We ran r²SCAN+rVV10 on Zn2AuSbO6 (#14) and found that its cell volume V is 464.4 Å³ and its number of atoms in the cell is 40. We ran r2SCAN on CaMg2AsN (#123) and found that its unit-cell volume is 85.30 Å³, its number of atoms in the cell is 5 and its volume per atom is 17.06 Å³. When Sc2Se2O6ClF (#6) is calculated with PBEsol, the volume of the conventional unit cell (Z = 1) is 198.8 Å³. When Hf3Se4Te2 (#164) is calculated with rev-vdW-DF2, the volume of the conventional unit cell (Z = 1) is 238.9 Å³ and the volume per atom is 26.54 Å³. We ran r2SCAN on Pt2CdZn (P4/mmm) and found that its unit cell volume (4 atoms) is 62.52 Å³ and its volume per atom is 15.63 Å³. When NbNi2As3 (#194) is calculated with r²SCAN+rVV10, the unit cell volume is 183.2 Å³, the number of formula units Z is 2 and the volume per atom is 15.27 Å³. When RbNaO8I2 (#160) is calculated with PBE+D3(BJ), the unit-cell volume (hexagonal axes) is 1053 Å³ and the number of formula units Z is 3. We ran r2SCAN on YCo (#62) and found that its volume of the unit cell is 168.0 Å³ and its number of atoms in the cell is 8. When Sb2SeTe2 (#160) is calculated with MACE-MPA-0+D3(BJ) (machine-learned potential), the unit cell volume (hexagonal axes) is 442.5 Å³ and the number of formula units Z is 3. We ran PBE on Pd4AsP3Br4 (#1) and found that its unit cell volume is 268.0 Å³ and its number of formula units Z is 1. When ullmannite-type IrSbSe (#198) is calculated with r2SCAN, the conventional cell volume is 241.7 Å³ and the number of formula units Z is 4. We ran r2SCAN on ZrNi3 (#166) and found that its unit cell volume (hexagonal axes, 36 atoms) is 461.2 Å³. When Ga13C2 (#166) is calculated with PBEsol, the unit-cell volume (hexagonal axes, Z = 3) is 868.9 Å³. We ran PBEsol on CaHfMoO6 (#149) and found that its volume of the unit cell is 118.5 Å³ and its number of formula units Z is 1. We ran LDA on TiNbRu2 (#225) and found that its conventional cell volume (16 atoms) is 232.6 Å³. We ran r2SCAN on VW3 (#65) and found that its unit cell volume is 122.1 Å³ and its number of formula units Z is 2. We ran r2SCAN on MnFeSi2 (#123) and found that its unit cell volume is 41.56 Å³ and its number of atoms in the cell is 4. When RbUAuTe3 (Cmcm) is calculated with PET-OMat-S (machine-learned potential), the unit cell volume (Z = 4) is 844.2 Å³. When Pd3AgCu2 (#164) is calculated with PET-OMat-S (machine-learned potential), the conventional cell volume (6 atoms) is 87.82 Å³. When Ba2SrCaNb4O12 (#139) is calculated with r2SCAN, the volume of the conventional unit cell is 534.7 Å³ and the number of formula units Z is 2. When hexagonal cadmium sulfide is calculated with r²SCAN-L, the volume of the conventional unit cell (4 atoms) is 102.2 Å³ and the volume per atom is 25.56 Å³. We ran r2SCAN on Sc3IrGa2 (P4/mmm) and found that its volume of the conventional unit cell (Z = 1) is 107.6 Å³ and its volume per atom is 17.94 Å³. When TlMn3O6 (#8) is calculated with r²SCAN+U, the unit-cell volume (Z = 2) is 292.0 Å³. When ScCuAl4Ge2 (#166) is calculated with HSE06, the unit cell volume (hexagonal axes) is 429.7 Å³ and the number of formula units Z is 3.